Computed values

| formula | space group | functional | result |
|---|---|---|---|
| trigonal Ti<sub>2</sub>Bi<sub>2</sub>N | P-3m1, No. 164 | r2SCAN | unit cell volume (5 atoms) 102.1 Å³ |
| monoclinic Hg<sub>4</sub>Zn<sub>2</sub>SeTe<sub>5</sub> | Cm, No. 8 | HSE06 | unit-cell volume 770.1 Å³; number of formula units Z 2 |